First-principles data

At the PBEsol level, alpha-Zr in P63/mmc (+2.4% uniaxial strain along [11-20], other dimensions held) shows an electrical resistivity at 300 K of 55.2 micro-ohm cm. When unstrained Zr (P63/mmc) is measured, the resistivity is 42.4 μΩ cm (295 K).
According to r2SCAN, TlUO3 in Fd-3m, no. 227 has a heat of formation of -2.75 eV per atom.
According to a test of r2SCAN's magnetic order (no splitting calculated), CsFeS2 in Immm, no. 71 has an average altermagnetic splitting ⟨ΔE⟩ from HSE06 of 0.000 eV.
At the PBEsol level, antifluorite Li2Te in Fm-3m, no. 225 (under 3 GPa pressure) shows a ν (Hill average) of 0.273, a longitudinal sound velocity vl (polycrystalline) of 4.146 km s⁻¹, a polycrystalline transverse sound velocity of 2.318 km s⁻¹ and a Debye temperature (elastic) of 281.3 K.